Computed values

Crystal	Symmetry	Method	Result
KAlSe$_{2}$	I$\bar{4}$2d	rev-vdW-DF2	cell volume (16 atoms) 456.7 Å³
K$_{8}$Sr$_{8}$PbSn$_{7}$HBr$_{2}$Cl$_{36}$F	P1	DFT-r2SCAN	cell volume 1754 Å³; number of atoms in the cell 64; volume per atom 27.40 Å³
YZrCu2	Fm-3m	DFT-r2SCAN	cell volume 302.9 Å³; number of atoms in the cell 16
In$_{2}$Al$_{2}$PBi$_{3}$	P3m1	rev-vdW-DF2	cell volume (8 atoms) 259.2 Å³